Hg₃SnF₆ (P2₁/c, No. 14), gap: G0W0, wavelength: 589, thickness: 500 by r²SCAN with independent particles and G0W0's gap, at 589 nm -> refractive index at 589 nm, if that lies below the direct gap 1.88, birefringence at 589 nm, if that lies below the direct gap 0.527
EuSiF₆ (R3̄m, No. 166), gap: HSE06, wavelength: 589, thickness: 500 by r²SCAN with independent particles and HSE06's gap, at 589 nm -> refractive index at 589 nm, if that lies below the direct gap 1.50, birefringence at 589 nm, if that lies below the direct gap 0.017